DFT results

Formula  Symmetry  Theory  Remark  Result
WO2  Pbcn  HSE06  -  unit cell volume (12 atoms) 129.7 Å³
Hf2BTe MAX phase  -  r2SCAN  -  volume of the conventional unit cell (8 atoms) 149.6 Å³
In2S  P-3m1  PET-MAD-S 1.6 (machine-learned potential)  -  unit cell volume 78.30 Å³; number of atoms in the cell 3; volume per atom 26.10 Å³
RhSbS  P213  r²SCAN+D4  -  unit cell volume (Z = 4) 221.0 Å³; volume per atom 18.42 Å³
In2PAs  Pmn21  SevenNet-0+D3(BJ) (machine-learned potential)  -  conventional cell volume 214.1 Å³; number of formula units Z 2; volume per atom 26.76 Å³
Ta2AsP3  P1  PET-OMAD-S (machine-learned potential)  -  cell volume 96.71 Å³; number of formula units Z 1
Mg2Mn2Ti  I4/mmm  mBEEF  doubtful  unit-cell volume 178.4 Å³; number of atoms in the cell 10; volume per atom 17.84 Å³
In2PdAu3Sn3  P3m1  r2SCAN  -  unit cell volume (Z = 1) 209.1 Å³
PbTiO3  R3m  PBEsol+U  -  conventional cell volume (hexagonal axes, Z = 3) 184.8 Å³
cubic RbCaF3  -  AM05  -  unit cell volume (5 atoms) 89.35 Å³
WMoS3  R3m  r²SCAN+rVV10  -  unit cell volume (hexagonal axes, 15 atoms) 249.4 Å³
Ni2PtNpO8  Cmmm  r²SCAN+U  -  unit-cell volume 268.3 Å³; number of atoms in the cell 24